Within DFT (PBEsol), U<sub>2</sub>Ir<sub>2</sub>In intermetallic (P4/mbm, #127) is found to have a unit cell volume of 199.7 Å³ and a number of atoms in the cell of 10. Within MACE-MPA-0 (machine-learned potential), mercury magnesium zinc sulfide (Hg<sub>2</sub>MgZn<sub>3</sub>S<sub>6</sub>) (Cm, #8) is found to have a unit cell volume of 549.4 Å³, a number of formula units Z of 2 and a volume per atom of 22.89 Å³. Mg2SnZrS2O4 (I4/m) was studied in DFT-LDA, where its conventional cell volume (Z = 2) equals 295.3 Å³ and its volume per atom equals 14.76 Å³. LaIr2Zn2 (I4/mmm) was studied in MACE-MPA-0 (machine-learned potential), where its unit cell volume equals 193.1 Å³, its number of atoms in the cell equals 10 and its volume per atom equals 19.31 Å³.